Simulation summary

TcW7AgBa23O48 [F-43m] | r²SCANh | conventional cell volume (320 atoms) 5466 Å³
Be4Nb [I4/mmm] | r2SCAN | conventional cell volume (10 atoms) 99.30 Å³
AlY3O [R-3m] | HSE06 | conventional cell volume (hexagonal axes, Z = 3) 313.9 Å³ | volume per atom 20.93 Å³
VCoB3 [Cmcm] | r2SCAN | conventional cell volume 154.0 Å³ | number of formula units Z 4
LaSr [P-3m1] | HSE06 | conventional cell volume (Z = 2) 187.3 Å³ | volume per atom 46.82 Å³
Cs2Rb6TeSe3 [Fmm2] | SevenNet-0 (machine-learned potential) | conventional cell volume 2333 Å³ | number of formula units Z 4
Sb2SSeI2 [Pmn21] | PET-MAD-S 1.6+D3(BJ) (machine-learned potential) | conventional cell volume (12 atoms) 372.1 Å³
BiHfSrNaO6 [F-43m] | WC | conventional cell volume 567.0 Å³ | number of formula units Z 4